Simulation summary

## Ag2Se3 [Immm], on the lattice of Ag2Te3
r²SCAN results
density of states within about 0.2 eV of the Fermi level: 0.572 states/eV per atom

## Ge2SiP4 [P-3m1, trigonal]
r2SCAN+rVV10 results
density: 3.61 g/cm³
energy above competing phases: 140 meV/atom
cohesive energy: 3.82 eV/atom
states at Fermi level: 0.06 per eV per atom

## Hg5InI [Imm2]
r²SCAN results
volume: 31.6 Å³/atom

## hydrogen interstitial at the NiSi(001)/Si(001) interface, 2D concentration of 1.12×10¹⁴ atoms per cm²
HSE06 results
remark: an idealized interface; the same calculation in r2SCAN failed its lab check
shift of the electron barrier (doped less clean): -0.01 eV